Calculated properties

compound; symmetry; theory; result
VPd6In; P4/mmm, tetragonal; HSE06; "volume of the unit cell 122.1 Å³; number of atoms in the cell 8"
Co2NbWO8; C2/m, monoclinic; PBE+U; unit-cell volume (48 atoms) 623.5 Å³
NaTcO3; P2_1/m, monoclinic; r2SCAN; "conventional cell volume 216.4 Å³; number of formula units Z 4"
c-boron monophosphide; -; CHGNet 0.3.0 (machine-learned potential); "unit cell volume (8 atoms) 93.63 Å³; volume per atom 11.70 Å³"
Hf2PdNiSi2; R3m, rhombohedral; MACE-MPA-0 (machine-learned potential); "cell volume (hexagonal axes, 18 atoms) 310.4 Å³; volume per atom 17.24 Å³"
cubic spinel zinc indate; -; PBEsol; unit cell volume (56 atoms) 713.1 Å³
rubidium hydroxide; Cmc2_1, orthorhombic; r2SCAN; "volume of the conventional unit cell 190.2 Å³; number of formula units Z 4; volume per atom 15.85 Å³"
Fe2CoNi; Pmma; EAM (force field); unit cell volume (16 atoms) 181.9 Å³